LiSr4Si4N8F (P4nc, no. 104), for T = 300 K by r²SCAN -> median free path ℓ of the phonons that carry heat 67 nm, median velocity of the phonons responsible for heat conduction 3.8 km/s, median relaxation time of heat-carrying phonons 13 ps
double perovskite Sr2GdSbO6, for T = 300 K by r²SCAN -> median free path ℓ of the phonons that carry heat 29 nm, median velocity of the phonons responsible for heat conduction 2.9 km/s, median relaxation time of heat-carrying phonons 8.3 ps